Simulation summary

PBEsol gives Ir3Al4 (C2/m) a unit cell volume of 234.6 Å³ and a number of formula units Z of 2.

r2SCAN gives tetragonal Nd2Be2SiO7 (P-421m, no. 113) a cell volume (Z = 2) of 271.9 Å³.

r2SCAN predicts that orthorhombic Ir3Ni5 intermetallic (Cmmm, no. 65) has a volume of the unit cell (Z = 2) of 191.8 Å³.

PBE predicts that orthorhombic yttrium thallium germanide YTlGe (Cmcm, no. 63) has a unit cell volume of 293.2 Å³ and a number of formula units Z of 4.

r2SCAN predicts that tetragonal barium strontium tin oxide Ba4SrSn5O15 (P4/mmm, no. 123) has a unit cell volume of 350.1 Å³, a number of atoms in the cell of 25 and a volume per atom of 14.00 Å³.

vdW-DF2 gives monoclinic V4Cr4Mo intermetallic (Cm, no. 8) a unit-cell volume (Z = 2) of 241.7 Å³.

SG4 gives tetragonal CdIn2SiAs4 (I-42m, no. 121) a unit cell volume of 413.0 Å³ and a number of atoms in the cell of 16.

PBEsol gives NbMoC2 (P-6m2) a unit cell volume of 42.86 Å³, a number of formula units Z of 1 and a volume per atom of 10.71 Å³.

r2SCAN gives CdHg3ZnS5 (R3m) a unit cell volume (hexagonal axes) of 736.6 Å³ and a number of formula units Z of 3.

PBEsol predicts that Zn5HgO6 (C2/m) has a unit cell volume of 253.8 Å³ and a number of atoms in the cell of 24.

rev-vdW-DF2 gives monoclinic PtS2O8 (C2/m, no. 12) a unit cell volume of 290.7 Å³, a number of formula units Z of 2 and a volume per atom of 13.21 Å³.

PBEsol predicts that Ba3Y2O5F2 (I4/mmm) has a volume of the unit cell of 427.5 Å³, a number of atoms in the cell of 24 and a volume per atom of 17.81 Å³.

MS-B86bl predicts that tetragonal LiAlTe2 (lithium aluminum telluride) (I-42d, no. 122) has a volume of the conventional unit cell (Z = 4) of 497.5 Å³.

r2SCAN gives hexagonal Ho4Tl5 intermetallic (P63/mcm, no. 193) a unit cell volume (Z = 2) of 480.6 Å³.

GFN1-xTB (tight binding) predicts that monoclinic tin silicide SnSi2 (Cm, no. 8) has a unit cell volume (Z = 8) of 591.7 Å³ and a volume per atom of 24.66 Å³.

PBEsol gives AuBi (P4/mmm) a cell volume of 46.08 Å³, a number of formula units Z of 1 and a volume per atom of 23.04 Å³.

LDA predicts that MgRh2NiC (P4/mmm) has a unit cell volume of 59.80 Å³ and a number of formula units Z of 1.

PBEsol gives In5GaNAs5 (P3m1) a cell volume V of 305.2 Å³ and a number of formula units Z of 1.

r²SCAN+D4 predicts that trigonal HgF2 (mercuric fluoride) (P-3m1, no. 164) has a unit-cell volume (Z = 1) of 43.53 Å³ and a volume per atom of 14.51 Å³.

HSE06 gives trigonal In6N5As (P31m, no. 157) a cell volume (12 atoms) of 205.3 Å³.

r2SCAN predicts that rhombohedral Sn2(CN2)3 (R3c, no. 161) has a unit cell volume (hexagonal axes, 66 atoms) of 1023 Å³.

r²SCANh predicts that orthorhombic silver niobate (Pbcm, no. 57) has a unit-cell volume of 486.8 Å³ and a number of formula units Z of 8.

r2SCAN predicts that monoclinic iridium bismuth phosphide IrBiP (P21/c, no. 14) has a conventional cell volume (Z = 4) of 238.7 Å³ and a volume per atom of 19.89 Å³.

HSE06+D3 predicts that cubic potassium sodium hydride K3NaH4 (Pm-3m, no. 221) has a unit-cell volume of 154.0 Å³ and a number of formula units Z of 1.

r2SCAN predicts that triclinic K2Si4O9 (potassium tetrasilicate) (P-1, no. 2) has a unit-cell volume (Z = 2) of 473.4 Å³.

modified Tersoff (force field) gives diamond cubic silicon a unit-cell volume of 160.4 Å³ and a number of atoms in the cell of 8.

MACE-MPA-0 (machine-learned potential) predicts that tetragonal AlAsO4 (aluminum arsenate) (I-4, no. 82) has a cell volume of 211.2 Å³ and a number of formula units Z of 2.

r2SCAN predicts that tetragonal scandium chromium ruthenium carbide ScCrRu2C (P4/mmm, no. 123) has a volume of the unit cell (5 atoms) of 66.75 Å³.

MACE-MPA-0 (machine-learned potential) gives Ba2Al2P2O (I4/mmm) a conventional cell volume (Z = 2) of 359.7 Å³.

PBEsol gives tetragonal BaTiS3 (barium titanium sulfide) (P4mm, no. 99) a volume of the conventional unit cell of 108.1 Å³, a number of formula units Z of 1 and a volume per atom of 21.61 Å³.

MACE-MPA-0 (machine-learned potential) gives rhombohedral scandium indium aluminum oxide Sc2InAlO6 (R3, no. 146) a cell volume (hexagonal axes) of 341.8 Å³ and a number of formula units Z of 3.

PET-MAD-S 1.6 (machine-learned potential) gives chalcopyrite zinc germanium arsenide a cell volume V (Z = 4) of 361.5 Å³.